With DFT-r2SCAN, we obtain for rhombohedral Cr4CeS8 [#166] a mh (∥ ab) of 2.7 m₀ and a hole effective mass along [001] of 12 m₀.
Calculations on orthorhombic Rh2CaO4 [#62] with DFT-r2SCAN yield a D_calc of 6.79 g/cm³, a formation energy with respect to competing phases of -45 meV/atom and a cohesive energy (E_coh) of 5.14 eV atom⁻¹.
Calculations on orthorhombic FeZn3O4 [#38] with r²SCAN+U yield a normalized volume derivative of the magnetic moment, (V/M)(dM/dV) of 0.09 and a bulk modulus of 144 GPa.
With DFT-r2SCAN, we obtain for NaLi2USe4 [I4/mmm] an in-plane (ab) electron effective mass of 2.7 m₀ and an electron effective mass along the c axis of 30 m₀.